First-principles data

| crystal | space group | functional | remark | bulk modulus divided by modulus of rigidity | v_l [km s⁻¹] | transverse elastic wave velocity v_t [km s⁻¹] | v_m [km s⁻¹] | θ_D [K] | minimum lattice thermal conductivity κ_min [W m-1 K-1] |
|---|---|---|---|---|---|---|---|---|---|
| CuSc3C2 | P6_3/mmc, No. 194 | DFT (r2SCAN) | metallic, and in good metals electrons carry most of the heat | 1.83 | 6.42 | 3.61 | 4.01 | 482 | 1.2 |
| Ga3CuY4 | P4/mmm, No. 123 | DFT (r2SCAN) | metallic, and in good metals electrons carry most of the heat | 1.78 | 4.64 | 2.63 | 2.92 | 309 | 0.69 |